ScTaGe (space group P4/nmm)
functional: DFT (r2SCAN)
μ_0M_s: 0.12 T
spin polarization at the Fermi level: 24 %